Simulation summary

Q: What does r2SCAN meta-GGA give for CdYb2Ge2 (space group No. 127)?
A: The nearest-neighbour Ge–Ge distance is 2.50 Å, the minimum Cd–Ge interatomic distance is 2.89 Å and the minimum Yb–Ge interatomic distance is 2.98 Å.

Task: estimate the r2SCAN+rVV10 result for Rb3KTh2Se6 (space group C2/m).
Answer: minimum Th–Se interatomic distance 2.75 Å, minimum K–Se interatomic distance 3.23 Å and minimum Rb–Se interatomic distance 3.31 Å